DFT results

GGA-PBEsol predicts that CaCd2P2 (P-3m1) has a bulk elastic modulus of 64 GPa.
r2SCAN meta-GGA gives SrPd2Si2 (I4/mmm) a shear modulus of 47 GPa and a modulus of elasticity in tension of 122 GPa.
GGA-PBEsol gives Nb<sub>4</sub>Fe<sub>4</sub>Sb<sub>3</sub>As (P-43m) a bulk elastic modulus of 188 GPa.
r2SCAN meta-GGA gives La<sub>2</sub>ScRh<sub>3</sub> (Immm) a ρ of 8.17 g/cc, an energy above the convex hull of competing phases of 124 meV/atom, a cohesive energy E<sub>c</sub> of 5.48 eV/atom and a total DOS at the Fermi energy of 0.50 per eV per atom.
r²SCAN+rVV10 gives Li<sub>2</sub>ZnF<sub>4</sub> (C2/m) a heat of formation of -2.9 eV/atom.
GGA-PBE predicts that δ-WN (P-6m2) has a density of states within about 0.2 eV of the Fermi energy of 0.510 states/eV per atom, an average v<sub>F</sub> of 7.106 10⁵ m/s, a Drude plasma energy ħω_p averaged over directions of 8.325 eV, an intraband plasma frequency ω<sub>p</sub> (E ∥ ab) of 8.102 eV, a Drude plasma energy ħω_p along the c axis of 8.754 eV and a (ρλ)_avg over directions of 5.272 10⁻¹⁶ Ω m².
r²SCAN+rVV10 predicts that SbAsO<sub>3</sub> (P2<sub>1</sub>/c) (remark: without LO-TO splitting) has a highest optical phonon frequency at Γ of 878 cm⁻¹.
r2SCAN meta-GGA predicts that Ba4AgCu2InO8 (I4/mmm) has a ρ of 6.46 g/cc, an energy above the convex hull of competing phases of 57 meV/atom and a cohesive energy E<sub>c</sub> of 4.67 eV/atom.
r2SCAN meta-GGA predicts that Rb<sub>2</sub>Tl<sub>5</sub>Mn<sub>2</sub>F<sub>11</sub> (Amm2) has a volume per atom of 19 A^3/atom.
PBE+D3(BJ) predicts that trigonal Se (P3<sub>2</sub>21) (+1.6% biaxial strain parallel to (10-10)) has a lowest ω<sub>opt</sub>(Γ) (< 0 if imaginary) of 123.1 cm⁻¹.
GGA-PBEsol gives CuGa<sub>2</sub>Al<sub>3</sub>O<sub>8</sub> (P1) an electron band mass of 0.60 m0.
r2SCAN meta-GGA gives CdThN<sub>2</sub> (R-3m) a volume per atom of 20 A^3/atom.
optB88-vdW predicts that Cu3Au-type TaIr<sub>3</sub> has a heat of formation of -0.7 eV/atom.
r2SCAN meta-GGA predicts that K<sub>3</sub>HTe (Pm-3m) has a conduction-band density of states effective mass of 1.03 m0, a lightest principal electron mass of 0.49 m0, a heaviest principal electron mass of 0.49 m0, a splitting between the lowest and next conduction bands at the conduction band minimum of 0.00 eV, a hole density-of-states effective mass of 5.04 m0 and a minimum eigenvalue of the hole effective-mass tensor of 1.51 m0.
HSE06 hybrid DFT predicts that the magnesium manganese hydride Mg₂MnH₇ (Fmm2, orthorhombic) has a calculated VBM–CBM gap of 3.8 eV.
r2SCAN meta-GGA predicts that LiMgPdBi (F-43m) has a ρ of 7.76 g/cc, a cohesive energy E<sub>c</sub> of 2.88 eV/atom and a total DOS at the Fermi energy of 0.16 per eV per atom.